Calculations on Gd2Mn2Si2C [C2/m] with DFT (r2SCAN) yield an energy of formation of -0.6 eV per atom.